Computed values

r²SCAN+rVV10 gives C13H14O3 (P-1) a ΔE_hull of 187 meV per atom, a cohesive energy of 4.94 eV atom⁻¹ and a theoretical density of 1.38 g/cc. r²SCAN+rVV10 gives a (101)-oriented surface of BiInS3 (P21/m) (S termination above S and In) a computed electronic band gap of the surface of 1.41 eV. r²SCAN predicts that CaY2ZrO6 (R3) has a wavenumber of the most intense infrared band of 309 1/cm, an integrated intensity of the strongest infrared absorption band of 2513 km/mol, an IR intensity summed over all modes of 9460 km/mol and a highest polar longitudinal optical phonon frequency of 658 1/cm. r²SCAN predicts that AgAlInZr (Pmmm) has an incompressibility of 105 GPa.